First-principles data

When Ta2CoAl3 [No. 194] is calculated with r2SCAN, the E_hull is 0.0 meV atom⁻¹, the E_coh per atom is 5.67 eV atom⁻¹, the density of states at the Fermi level is 0.45 per eV per atom, the bare linear specific-heat coefficient γ_b is 6.36 mJ/(mol K²), the volumetric mass density is 9.52 g/cm^3 and the DFT+SOC formation energy is -0.440 eV atom⁻¹.
We ran r2SCAN on NiPd5Zn6 [No. 65] and found that its E_hull is 17 meV atom⁻¹, its E_coh per atom is 3.35 eV atom⁻¹, its density of states at the Fermi level is 0.22 per eV per atom, its bare linear specific-heat coefficient γ_b is 6.1 mJ/(mol K²) and its volumetric mass density is 10.03 g/cm^3.